- tetragonal SrZn2AlSi (strontium zinc aluminum silicide) in I4mm, (100) face, 8.5 Å film: DFT (PBEsol) surface energy γ 1.02 J/m²
- tetragonal MoMnFe intermetallic in P4122, (112) face: DFT (r2SCAN) surface energy γ 2.36 J/m²
- TiVC2 in Fd-3m, (100) surface: DFT (r2SCAN) surface energy γ 1.53 J/m²
- orthorhombic Mg3S2Se (100) surface in Immm, 5.6 Å film: HSE12s (remark: doubtful: it includes the strain energy of another functional's geometry) surface energy γ 1.06 J/m²
- SrLaMgTaO6 in P21, (110) surface: DFT (r2SCAN) (remark: may be polar) surface energy γ 1.47 J/m²
- A15 W (211) surface: DFT (r2SCAN) surface energy γ 3.81 J/m² [measured: W (Im-3m): mean surface energy 2.9 J/m² (crystal-vapor)]
- tetragonal Ba2As (barium arsenide) in I4/mmm, (100) face, 9.8 Å film: HSEsol (remark: doubtful: it includes the strain energy of another functional's geometry) surface energy γ 0.30 J/m²
- monoclinic Sn6Te5 (tin telluride) in C2/m, (10-1) face: r²SCAN+rVV10 surface energy γ 0.22 J/m²
- tetragonal Li2O (lithium oxide) in P42/mnm, (001) face, 13.8 Å film: SCAN (remark: doubtful: it includes the strain energy of another functional's geometry) surface energy γ 1.35 J/m²
- orthorhombic Al2VO4 (aluminum vanadium oxide) in Imma, (121) face: DFT (r2SCAN) surface energy γ 1.24 J/m²
- orthorhombic Cs2PdTe2 (cesium palladium telluride) in Immm, (010) face, 8.2 Å film: HSEsol+SOC (remark: doubtful: it includes the strain energy of another functional's geometry) surface energy γ 0.30 J/m²
- BaGa2Ge2 in Cmcm, (110) surface, 12.2 Å film: DFT (PBEsol) surface energy γ 0.83 J/m²
- orthorhombic SrCaSnN (strontium calcium tin nitride) in Cmcm, (150) face, Sn termination above SrCa: DFT (r2SCAN) surface energy γ 0.61 J/m²
- orthorhombic perovskite LaScO3 (101) surface: DFT (r2SCAN) surface energy γ 1.42 J/m²
- orthorhombic MnAlGe (manganese aluminum germanide) in Pnma, (210) face, MnAlGe termination above MnAlGe: DFT (r2SCAN) surface energy γ 0.92 J/m²
- orthorhombic UMoSi (uranium molybdenum silicide) in Pnma, (100) face: DFT (r2SCAN) surface energy γ 2.18 J/m²